Calculated properties

Formula & Space group & Method & Result \\
\hline
W₂IrNi & P4/mmm & revTPSS & volume of the conventional unit cell 55.10 Å³; number of atoms in the cell 4 \\
Ti8C3N2 & C2/m & r²SCAN & unit cell volume (Z = 2) 313.0 Å³; volume per atom 12.04 Å³ \\
In₂Ga₄PBi₅ & P3m1 & vdW-DF3-opt2 & cell volume 386.8 Å³; number of formula units Z 1; volume per atom 32.23 Å³ \\
CdI2-type titanium dichloride & - & HSEsol & cell volume 71.40 Å³; number of atoms in the cell 3; volume per atom 23.80 Å³ \\
palladium monogermanide & P2₁3 & vdW-DF3-opt2 & volume of the unit cell 126.9 Å³; number of atoms in the cell 8 \\
Cu₂ZnSiO₄ & C2/m & BEEF-vdW & unit-cell volume 174.8 Å³; number of formula units Z 2; volume per atom 10.92 Å³ \\
Pt2Mo-type VNi2 & Immm & LDA & volume of the conventional unit cell (6 atoms) 63.97 Å³ \\
Nb₃MoCN₂ & Immm & r²SCAN & volume of the unit cell (14 atoms) 165.0 Å³; volume per atom 11.79 Å³ \\
NiCu₄Al₂ & R3̄m & r²SCAN & unit cell volume (hexagonal axes, 21 atoms) 256.3 Å³ \\
NaCaO(OH) & P2₁ & r2SCAN+rVV10 & cell volume V (Z = 2) 111.3 Å³; volume per atom 11.13 Å³ \\
Li₅PS & P4/mmm & r²SCAN & unit cell volume 98.01 Å³; number of formula units Z 1 \\
Sc₂Nb₃Si₃ & Amm2 & r²SCAN & unit cell volume 553.9 Å³; number of atoms in the cell 32 \\
BaGeN2 & I-42d & r²SCAN & unit cell volume (16 atoms) 252.3 Å³ \\
L12 Fe3Ga & Pm-3m & GGA-PBE & unit cell volume 48.87 Å³; number of formula units Z 1 \\
Cu₂MgSiTe₄ & I4̄2m & HSEsol & unit cell volume (Z = 2) 434.6 Å³; volume per atom 27.16 Å³ \\
GaAl₂P₂N & Imm2 & PET-OMat-S (machine-learned potential) & unit-cell volume (12 atoms) 205.7 Å³ \\
MnBi2Se2Te2 & R3m & MACE-MPA-0+D3(BJ) (machine-learned potential) & unit cell volume (hexagonal axes, Z = 3) 591.2 Å³ \\
Ti₂Mn₂Co₂SnGe & P4̄m2 & r2SCAN+rVV10 & cell volume (8 atoms) 101.9 Å³ \\
HfPtS₃Te & P3m1 & r2SCAN+rVV10 & unit cell volume (Z = 1) 135.1 Å³ \\
NaLaTe₂ & R3̄m & optB88-vdW & unit cell volume (hexagonal axes, Z = 3) 413.5 Å³ \\
Mg₃HfIr₄ & P4/mmm & r²SCAN & cell volume V (8 atoms) 122.7 Å³ \\
ZnBe₂Te₃ & Imm2 & r²SCAN & conventional cell volume 294.4 Å³; number of formula units Z 2; volume per atom 24.53 Å³ \\
potassium tellurite & P6₃ & r2SCAN+rVV10 & volume of the conventional unit cell 233.0 Å³; number of formula units Z 2 \\
PrYbSe₃ & Cmcm & r2SCAN+rVV10 & cell volume V 527.8 Å³; number of formula units Z 4 \\